Calculated properties

At the DFT (r2SCAN) level, RuSiO4 in P1 shows a magnetic moment of 0.01 μB per formula unit.
At the DFT (r2SCAN) level, Ta<sub>3</sub>Pt<sub>4</sub>C in Ama2, No. 40 shows a magnetic moment of 0.00 μB per formula unit.